| formula | space group | case | functional | result |
|---|---|---|---|---|
| Al2Co3Fe | P4/mmm, no. 123 | (110) surface plane, terminated by Al2Co3Fe over Al2Co3Fe | r2SCAN | outer atoms move out from slab middle (Fe) -0.04 Å; outer atoms move out from slab middle (Co) -0.01 Å; outer atoms move out from slab middle (Al) 0.07 Å |
| Nb3Rh | Pm-3n | (111) surface, ending in half a plane of Rh over 3 Nb | r2SCAN | outer atoms move out from slab middle (Rh) -0.42 Å |
| BaF6Ni | R-3m, no. 166 | (01-12) surface plane, terminated by F over 2 F | r2SCAN+U | outer atoms move out from slab middle (F) -0.04 Å |
| 3R-CaSi2 | R-3m, no. 166 | (10-14) surface plane, terminated by Si over Ca | r2SCAN | outer atoms move out from slab middle (Si) -0.17 Å |